According to r2SCAN, tetragonal Hf4MoPd3 (space group No. 123) has a real part of the dielectric function at 633 nm of -5.1 and an Im(ε) at 633 nm of 17.